Simulation summary

| Compound | Symmetry | System | Theory | Remark | Result |
|---|---|---|---|---|---|
| trigonal SnSb4Se7 | P-3m1 | - | r2SCAN+rVV10 | - | first-neighbor distance r(Sb–Se) 2.79 angstrom; first-neighbor distance r(Sn–Se) 2.95 angstrom |
| tetragonal Cs2Au2Hg(114) surface | I4/mmm | - | r2SCAN | perhaps lowered by a distortion | surface formation energy 0.09 J m⁻² |
| triclinic C28H28N2O8 | P-1 | - | r2SCAN+rVV10 shifted to the HSE06 gap | - | index of refraction at 589 nm along a principal axis tilted 28° from a 1.54; n (λ = 589 nm, E at 38° to c) 1.84; refractive index for 589 nm light polarised at an angle of 17° to the b-axis 1.96 |
| TlSeS | C2 | - | r2SCAN+rVV10 | - | density of states effective mass for electrons 0.75 m_0; NC (300 K) 1.6e+19 cm⁻³; E_CB2 − E_CB1 0.99 eV; mh* 0.42 m_0; hole density-of-states effective mass 0.66 m_0; NV (300 K) 1.3e+19 cm⁻³ |
| hexagonal YRh3Ge2 | P6_3/mmc | - | r2SCAN | - | formation energy -0.85 eV per atom |
| TiV3 | P4/nmm | (100) surface, 6.0 Å film | r2SCAN | - | workfunction 3.59 eV |
| monoclinic SrNi2F8 | C2 | - | r2SCAN+U | - | highest phonon frequency ω_max 705 1/cm; frequency of the highest longitudinal optical (LO) mode at the Γ point 692 1/cm; DOS-weighted average phonon frequency ωav 299 1/cm; Debye temperature from the first moment of the phonon density of states 574 K; largest phonon DOS gap 39 1/cm; zero-point vibrational energy 55.6 meV/atom |
| tetragonal SrGaAlSe4 | P4/nbm | - | r2SCAN+rVV10 | - | hole eff. mass (ab plane) 0.72 m_0; hole effective mass along the c axis 1.2 m_0 |